- K4Ti2(O2)2F8·H2O (space group C2/c): DFT (r2SCAN) energy separation between the two highest valence bands 0.00 eV
- Sr3Na3Sb2As (space group P-62m): r2SCAN+rVV10 energy separation between the two highest valence bands 0.17 eV
- LiCeAgSe3 (space group P21/m): DFT (r2SCAN) energy separation between the two highest valence bands 0.20 eV
- C8H20AuF6N4P (space group C2/m): r2SCAN+rVV10 energy separation between the two highest valence bands 0.25 eV
- K4ICl3 (space group Cmmm): r2SCAN+rVV10 energy separation between the two highest valence bands 0.26 eV
- C11H9BrCl2O2 (space group P-1): r2SCAN+rVV10 energy separation between the two highest valence bands 0.01 eV
- MoZrBaN4 (space group P21/m): DFT (r2SCAN) energy separation between the two highest valence bands 0.34 eV
- Au2SrGeS4 (space group I222): r2SCAN+rVV10 energy separation between the two highest valence bands 1.11 eV